Calculations on the IrO2(100)–Ag(111) interface with r2SCAN+rVV10 yield a work of separation W_sep of 1.68 J m-2, a work of adhesion Wad (at most 2γ_metal) of 1.68 J m-2, a contact angle (CA) of 69 ° and an interfacial distance of 1.79 angstrom. Calculations on CaCu2SiS4 (I-42m, no. 121) with SevenNet-l3i5 (machine-learned potential) yield a lowest q = 0 optical phonon frequency ν_opt (minus sign if imaginary) of 49.82 1/cm. With PBEsol+DMFT at 600 K, paramagnetic, we obtain for MnTaN (P4/nmm, no. 129) a DMFT mass enhancement of 3.96, a Sommerfeld parameter γ per f.u. in dynamical mean-field theory (DMFT) of 64.4 mJ/(mol K²), a DMFT instantaneous local magnetic moment of 2.57 μ_B, a long-time local moment from DMFT of 1.79 μ_B and an energy gap from paramagnetic DMFT of 0.0 eV. Calculations on LiH2I (P21/m, no. 11) with HSE06+BSE yield a first bright exciton energy EX of 4.649 eV and a refractive index at 589 nm including excitonic effects of 2.005. With r²SCAN, we obtain for Hf2Ge (I4/mcm, no. 140) a mean Bader basin volume V_Bader of Hf of 18.2 Å³ and a mean Bader basin volume V_Bader of Ge of 21.2 Å³. Calculations on Ta on Sr's site in Sr4Ta2O9 (P63/m) (site 2b at 0 0 0, in the growth that favours it most) with r2SCAN with HSE06 band edges (remark: From another starting structure this defect rearranged the whole cell, so a lower form exists, its energies are upper limits, and its levels may be wrong) yield a defect formation energy at the valence band maximum (q = +3) of -9.56 eV, a defect formation energy at the valence band maximum (q = +2) of -5.35 eV, a defect formation energy at the valence band maximum (q = 0) of 4.01 eV, a defect formation energy at the valence band maximum (q = -1) of 8.99 eV and a defect formation energy at the valence band maximum (q = -2) of 14.65 eV. With r²SCAN, we obtain for Zr2CuSb (P21/m, no. 11) a L* of 72, a CIELAB a* (+ red, − green) of 1, a b* of 2 and a C* of 2. With HSE06+D3, we obtain for AlCl3 (R-3, no. 148) (at 1.5 GPa) a computed energy gap of 6.89 eV. Calculations on Rb2MgHf2O6 (R-3) with r²SCAN yield a m*_DOS (electrons) of 0.56 m_0, an electron effective density of states (Nc) at 300 K of 1e+19 per cm³, a ΔE to next CB of 1.25 eV, a hole effective mass of 3.5 m_0, an effective hole mass for density of states calculations of 15 m_0 and an effective valence band density of states (300 K) of 1.4e+21 per cm³. With r²SCAN, we obtain for PbSi5C3Ge3 (P3m1, no. 156) a cell volume per atom of 16.0 Å³ per atom. Calculations on La3Rh4In2 (C2/m, no. 12) with r²SCAN yield a g(EF) of 0.60 per eV per atom. Calculations on LaAg5S4 (C2/m, no. 12) with GGA-PBEsol yield a computed energy gap of 0.00 eV. Calculations on RbCsAg3AuP2 (Cm, no. 8) with r²SCAN yield an average distance d_avg from Au to the 2 nearest atoms of 2.347 angstrom and an average distance d_avg from Ag to the 2 nearest atoms of 2.383 angstrom. With r²SCAN, we obtain for Ba2Mg7F18 (P-1, no. 2) a Fröhlich polaron constant α of conduction electrons of 4.31, an electron-polaron binding energy Eb of 217 meV, an electron polaron mass of 1.5 m_0 and an average LO phonon energy of 47 meV. With r2SCAN+U, we obtain for GaAlVF6 (P312, no. 149) a B/G of 3.07, a longitudinal elastic wave velocity (vl) of 4.35 km/s, a transverse speed of sound of 2.07 km/s, an average acoustic velocity of 2.33 km/s, a Debye temperature TD of 283 K and a κL,min of 0.79 W/(m·K). With r²SCAN, we obtain for LaCoIrGe2 (I-4m2, no. 119) a bulk modulus B0 of 117 GPa. Calculations on Tb2Cu(SO4)2(OH)4 (P21/c, no. 14) with r2SCAN+U yield a Tb 5d PDOS per atom integrated over occupied states of 1.1, a centre of gravity of the occupied Tb 5d states with respect to the top of the valence band of -4.23 eV, a Cu 3d PDOS per atom integrated over occupied states of 9.2, a centre of gravity of the occupied Cu 3d states with respect to the top of the valence band of -3.06 eV, a H 1s PDOS per atom integrated over occupied states of 0.3 and a centre of gravity of the occupied H 1s states with respect to the top of the valence band of -5.91 eV. Calculations on Sc4MoAl3 (I4/mmm, no. 139) with r²SCAN yield a nearest-neighbour bond length d(Sc–Al) of 2.88 angstrom and a nearest-neighbour bond length d(Sc–Mo) of 2.88 angstrom. With r²SCAN, we obtain for Sc3Pt2Ga3 (P-62m) a cell volume per atom of 18.2 Å³ per atom. With PET-MAD-S 1.6 (machine-learned potential), we obtain for Zr6CuIn (Pm-3, no. 200) (remark: without LO-TO splitting) a highest Γ-point phonon frequency of 207 1/cm. With HSE06, we obtain for BaCuZnGa2 (I-4m2, no. 119) (remark: without LO-TO splitting) a highest Γ-point phonon frequency of 181 1/cm. With r²SCAN, we obtain for MgZnSi (Pnma, no. 62) a modulus of rigidity of 31.4 GPa, an elastic modulus of 82.9 GPa, a ν of 0.32, a D_calc of 3.86 g/cm³, a modulus of hydrostatic compression of 77.1 GPa and a universal anisotropy factor AU of 1.4. With r²SCAN, we obtain for B8 MgTe (+1% uniaxial strain along [1-100]) a me* of 0.29 m_0. Calculations on Li2In2GeS6 (Cc, no. 9) with r²SCAN (remark: signs depend on the cell's orientation) yield an ionic contribution to the electro-optic coefficient r11 of -0.65 pm/V, an ionic contribution to the electro-optic coefficient r53 of 0.49 pm/V, an ionic contribution to the electro-optic coefficient r31 of 0.17 pm/V, an ionic contribution to the electro-optic coefficient r33 of -0.13 pm/V, an ionic contribution to the electro-optic coefficient r51 of -0.41 pm/V and an ionic contribution to the electro-optic coefficient r23 of -0.25 pm/V.